Crystal; Space group; Theory; Result
Ni2InGeO6; P1; r2SCAN+U; "formation energy relative to the convex hull 76 meV/atom; ρ 6.53 g/cc"
Rh2IrSn4; C2/m, monoclinic; r²SCAN; "average Bader charge of Rh -0.75 e; average Bader charge of Ir -1.14 e; average Bader charge of Sn 0.66 e"
PtRu8; I4/mmm, tetragonal; r²SCAN; compression modulus 325 GPa
Zn2CrO4; Imma, orthorhombic; r2SCAN+U; ρ 5.63 g/cc